Compound	Symmetry	System	Theory	Remark	Result
TiMo	#65	-	LDA	-	atomic volume 15.0 Å^3/atom
Ca3Pt3Cu	Cmcm	-	r²SCAN	-	Ca 3d PDOS at EF (states/eV/Ca atom) 0.24; Pt 5d PDOS at EF (states/eV/Pt atom) 0.22; Cu 3d PDOS at EF (states/eV/Cu atom) 0.13
NaLiS	#129	-	r²SCAN+rVV10	-	atomic volume 17.2 Å^3/atom
MnBeZn₂O₄	#121	-	HSE06	-	lowest ω_opt(Γ) (< 0 if imaginary) 155.7 cm^-1
NaMgSb	#129	at 300 K	r²SCAN+rVV10	-	ω at 50% κph accumulation (100 nm grains) 58 cm^-1; ω at 90% κph accumulation (100 nm grains) 235 cm^-1
Li₃CaCoN₃	#148	-	r²SCAN	-	plasma energy 1.55 eV; rms electron group velocity at EF 1.69 ×10⁵ m/s; resistivity–mean free path product (ρλ) 38.0 ×10⁻¹⁶ Ω m²; minimum plasma energy ħω_p 0.52 eV; maximum plasma frequency 1.86 eV; resistivity scaling figure of merit ρλ for the best axis 26.9 ×10⁻¹⁶ Ω m²
HfZrTiPd₄As₄	#6	-	r²SCAN	-	minimum Pd–As interatomic distance 2.45 Å; minimum Zr–As interatomic distance 2.65 Å; minimum Ti–As interatomic distance 2.69 Å; minimum Hf–As interatomic distance 2.71 Å
KHg2	Imma	-	r²SCAN	-	Hg 5d PDOS at EF (states/eV/Hg atom) 0.005
Al₇P₂As₅	#119	beryllium at the aluminum position (Be_Al) (site 2 of 4), 1 in 14	MACE-MPA-0 (machine-learned potential)	-	substitution energy 0.98 eV
Y₃CrAl₃Sn₂	#189	-	r²SCAN	-	main component Vzz of the EFG tensor at Y -2.28 ×10²¹ V/m²; EFG asymmetry (Y) 0.67; main component Vzz of the EFG tensor at Cr -2.43 ×10²¹ V/m²; EFG asymmetry (Cr) 0.00; magnitude of the Cr quadrupole coupling constant 8.80 MHz; maximum chromium nuclear quadrupole resonance (NQR) frequency 4.40 MHz
ZnPt₃O₆	#65	-	r²SCAN + spin-orbit coupling	The undoped crystal's own electrons and holes change the coefficient by 10 μV/K or more up to 10¹⁹ per cm³ at 600 K and up to 10²⁰ at 900 K, and the second set's often at heavier doping and lower temperature too. Those values hang on the gap, and on giving electrons and holes the same relaxation time. r2SCAN usually makes a gap too narrow. HSE06 gives these bands a gap of 1.12 eV	intrinsic conductivity per unit relaxation time (σ/τ) at room temperature 0.0011 ×10¹⁸ per Ω m s; intrinsic conductivity per unit relaxation time (σ/τ) at T = 600 K 0.31 ×10¹⁸ per Ω m s; intrinsic conductivity per unit relaxation time (σ/τ) at T = 900 K 2.3 ×10¹⁸ per Ω m s
V₃Cu	#65	at 20 GPa	PBEsol	-	lowest ω_opt(Γ) (< 0 if imaginary) 109.1 cm^-1
W₂ReSSe₅	#8	+1.5% biaxial strain in the (001) plane	r²SCAN+D3(BJ)	-	unit cell dimension a 5.763 Å; b 9.914 Å; length of lattice vector c 6.674 Å; calculated density 8.893 g/cm3; mean nearest-neighbour (NN) spacing 2.467 Å; d_min(Re–first shell) 2.371 Å
Ti₃C₂As	#194	-	r²SCAN	-	elastic stiffness constant C11 295 GPa; elastic stiffness constant C12 173 GPa; elastic stiffness constant C13 141 GPa; elastic stiffness constant C33 331 GPa; elastic stiffness constant C44 165 GPa
BaAgBe2Cl8	R-3	-	r²SCAN	-	Ag magnetic moment 0.35 μ_B
MgZnTa2Nb2O12	Cm	-	r²SCAN	-	E_f -2.87 eV per atom
Mo₀.₆₄₁Sn₀.₃₅₉S₂	#160	substitutionally disordered alloy	r²SCAN+rVV10	-	mean nearest-neighbour Mo–S distance 2.43 Å; mean nearest-neighbour Sn–S distance 2.60 Å
C₇H₇N₃	#29	-	HSE06	-	calculated direct band gap 3.26 eV; calculated band gap including spin-orbit coupling 3.26 eV
Au3In2Sn	Immm	-	r²SCAN	-	average partial charge on gold by Bader partitioning -0.78 e; average partial charge on indium by Bader partitioning 0.77 e; average partial charge on tin by Bader partitioning 0.79 e
CsNS₃	#160	-	HSE06	doubtful: the cell may not be fully relaxed	lowest ω_opt(Γ) (< 0 if imaginary) 25.82 cm^-1
C₉H₃Co₂FO₆	#15	-	r²SCAN+rVV10	-	main component Vzz of the EFG tensor at Co 10.4 ×10²¹ V/m²; EFG asymmetry (Co) 0.41; magnitude of the Co quadrupole coupling constant 106 MHz; maximum cobalt nuclear quadrupole resonance (NQR) frequency 22.3 MHz; main component Vzz of the EFG tensor at F 3.03 ×10²¹ V/m²; EFG asymmetry (F) 0.39
C2/c Bi2Ti4O11(100) on F-43m AlP(100)	-	-	r²SCAN+rVV10	-	W_sep 1.39 J/m²; shortest nearest-neighbor distance across the interface 1.73 Å; interface dipole (ID) -0.84 eV
TiSnO4	Cm	Al on Sn's site, site 2a at 0.68 0 0.15	r²SCAN with HSE06 band edges	-	no. of unpaired e⁻ (charge +1) 0.00; no. of unpaired e⁻ (charge 0) 1; no. of unpaired e⁻ (charge -1) 0.00
BaLaCu₂As₂	#164	-	r²SCAN	-	mean interband ε″ (800–2500 nm) 4.0